Computed values

According to r2SCAN+rVV10, monoclinic K2YSbSe4 [P2/m, #10] has an average electron effective mass of 0.36 m₀.
According to DFT-r2SCAN, Se substituting for Cu in chalcopyrite CuGaTe2 [I-42d] (1 in 16) has an energy of substitution of 2.1 eV.
At the PET-OMAD-S (machine-learned potential) level, Ru7Pb3 [C2/m] shows a frequency of the lowest Γ-point optical mode (negative values denote imaginary frequencies) of -98.93 cm⁻¹.
At the r2SCAN with HSE06's shift level, amorphous As29Ge28Se43 (remark: a learned potential made the glass; this method failed a lab check: Tauc gap, between like materials) shows a calculated E_Tauc of 1.249 eV.
At the DFT-r2SCAN level, monoclinic TaW [Cm, #8] shows an interband contribution to ε2 at 0.5 eV of 49, an interband contribution to ε2 at 0.75 eV of 35, an interband contribution to ε2 at 1 eV of 32, an interband contribution to ε2 at 1.25 eV of 25, an interband contribution to ε2 at 1.5 eV of 21 and an interband contribution to ε2 at 2 eV of 21.
At the r2SCAN+D3(BJ) level, cubic Cu3AuTe2 [I4132, #214] shows a near-Fermi-level density of states (DOS, window half-width ≈ 0.4 eV) of 0.226 states/eV per atom.
According to r2SCAN+rVV10, orthorhombic HgBiAs [Cmcm, #63] has a Hg-5d N(EF) per eV per Hg atom of 0.012, a Bi-6s N(EF) per eV per Bi atom of 0.030, a Bi-6p N(EF) per eV per Bi atom of 0.32, an As-4s N(EF) per eV per As atom of 0.021 and an As-4p N(EF) per eV per As atom of 0.34.
According to DFT-r2SCAN, rhombohedral SrCaZn2 [R3m, #160] has a cell volume per atom of 32 A^3/atom.
According to DFT-r2SCAN, tetragonal InAl8 [I4/mmm, #139] has an Al–Al nearest-neighbor distance of 2.77 Å and an In–Al nearest-neighbor distance of 2.94 Å.
At the DFT-r2SCAN level, monoclinic KNaMnCl6 [C2, #5] (FM configuration) shows a largest local spin magnetic moment μ_spin of 2.900 μ_B.
At the r2SCAN+U level, Na2Ni3O6 [P-1] shows a cell volume per atom of 10 A^3/atom.
At the GW (G₀W₀@PBE) level, trigonal InAlP2 [P3m1, #156] shows a calculated minimum direct band gap of 2.147 eV. In the lab, Al0.5In0.5P (alloy, F-43m) shows a smallest direct gap of 2.61 eV (film, 6e+17 carriers per cm³, p-type cladding layer in laser structure, photoreflectance).
According to r2SCAN shifted to the HSE06 gap, monoclinic K3PaV2O8 [C2/m, #12] has a refractive index extrapolated to infinite wavelength of 1.91, an ε_inf of 3.63, an optical constant n at 589 nm of 2.00, a Δn(λ → ∞) of 0.057, a birefringence value (Δn) at λ = 589 nm of 0.028 and a lowest photon energy with direct absorption coefficient α_dir ≥ 1 μm⁻¹ of 2.69 eV.
At the DFT-r2SCAN level, hexagonal Sr2LaSi6 [P6/mmm, #191] shows an absolute value of eQV_zz/h at the lanthanum nucleus of 4.62 MHz, a highest La NQR frequency of 0.990 MHz, a principal EFG component Vzz at the Si site of -2.95 ×10²¹ V/m² and an electric field gradient asymmetry η at the silicon nucleus of 0.02.
According to DD-RSH-CAM, a substitutional Ba impurity at the Mo site (Ba_Mo) in 2H-MoS2 [P63/mmc, #194] (remark: further charges may be stable) has a full width at half maximum of the emission band at 300 K for electron capture at charge 0 of 0.18 eV.
At the DFT-r2SCAN level, tetragonal ZrV4Mn5 [P4/mmm, #123] shows a d ln μ/d ln V of the magnetic moment μ of 1.51 and a K of 80.5 GPa.
According to DFT-PBEsol, rhombohedral SrCu2Ga [R-3m, #166] has a magnetization M of 0.0 μB/atom.
At the DFT-r2SCAN level, trigonal Hf6Cd4Tl2N3 [P3m1, #156] shows a formation energy from the elements of -0.8 eV atom⁻¹.
According to DFT-r2SCAN, monoclinic Bi2Mo3O10(TeO3)2 [C2/c, #15] has a Mo–O nearest-neighbor distance of 1.73 Å, a Te–O nearest-neighbor distance of 1.87 Å and a Bi–O nearest-neighbor distance of 2.21 Å.
According to r2SCAN+U, monoclinic Li3Cu2FeO6 [C2/m, #12] has a convex hull distance ΔE_hull of 26 meV atom⁻¹ and a crystal density of 4.74 g/cm3.
According to SevenNet-l3i5 (machine-learned potential), monoclinic SnPb3GeSi [Cm, #8] has a K0 of 36 GPa.
At the DFT-r2SCAN level, Ba3Sc2O5Te [P4/mmm] (at 600 K) shows a cutoff frequency for 50% of the phonon heat transport in 100 nm grains of 82 cm⁻¹ and a cutoff frequency for 90% of the phonon heat transport in 100 nm grains of 338 cm⁻¹.
According to r2SCAN with HSE06 band edges, a missing Si atom (V_Si) in tetragonal ZrSiO4 [I41/amd, #141] has a no. of unpaired e⁻ (charge +2) of 0.00, a no. of unpaired e⁻ (charge +1) of 1, a no. of unpaired e⁻ (charge 0) of 0.00, a no. of unpaired e⁻ (charge -1) of 1, a no. of unpaired e⁻ (charge -2) of 0.00 and a no. of unpaired e⁻ (charge -4) of 0.00.
At the DFT-r2SCAN level, orthorhombic CoTi6N4 [Cmcm, #63] (remark: the magnetic order is undecided) shows a maximum magnetic moment on an individual atom of 0.71 μ_B, a spontaneous magnetization of 0.05 T, an abs((N_↑ − N_↓)/(N_↑ + N_↓)) at EF of 5 % and an energy of the lowest non-ferromagnetic order relative to the ferromagnetic state of 0.0 meV per magnetic atom.
At the r2SCAN+rVV10 level, orthorhombic HfNTe [Pmmn, #59] shows a ⟨V_Bader⟩(Hf) of 12.0 Å3, a ⟨V_Bader⟩(N) of 14.4 Å3 and a ⟨V_Bader⟩(Te) of 43.8 Å3.
According to WC, AuIrSe2 [R-3m] (remark: doubtful: it includes the strain energy of another functional's geometry) has a formation energy from the elements of -0.2 eV atom⁻¹.
At the DFT-r2SCAN level, rhombohedral Co3Ga2Al2 [R-3m, #166] shows a magnetization M of 0.0 μB/atom.
According to r2SCAN+rVV10 with HSE06 band edges, Cu2SiS3(010) covered by monoclinic MoTe2(001) (remark: this method failed a lab check: a barrier's change between two metals on one substrate) has an electron Schottky barrier of 1.24 eV and a hole Schottky barrier of 1.27 eV.
At the DFT-r2SCAN level, orthorhombic Co2P shows a ⟨V_Bader⟩(Co) of 9.7 Å3 and a ⟨V_Bader⟩(P) of 12.5 Å3.
According to DFT-r2SCAN, hexagonal Hf5Si3 [P63/mcm, #193] has a calculated band gap with SOC of 0.00 eV.
At the DFT-PBEsol level, tetragonal LuGa2Al2 [I4/mmm, #139] ((001) in-plane biaxial strain of +2%, no out-of-plane cell relaxation) shows a near-Fermi-level density of states (DOS, window half-width ≈ 0.2 eV) of 0.407 states/eV per atom, an E(ε) − E(0) of 7.664 meV atom⁻¹ and a mean biaxial stress (tension positive) of 3.368 GPa.
At the r2SCAN+SOC level, hole transport in triclinic CaGe2O5 shows a Seebeck coefficient (1e+18 cm⁻³ doping, 600 K) of 780 μV K⁻¹, a Seebeck coefficient (1e+19 cm⁻³ doping, 600 K) of 582 μV K⁻¹, a Seebeck coefficient (1e+20 cm⁻³ doping, 600 K) of 384 μV K⁻¹ and a Seebeck coefficient (1e+21 cm⁻³ doping, 600 K) of 187 μV K⁻¹.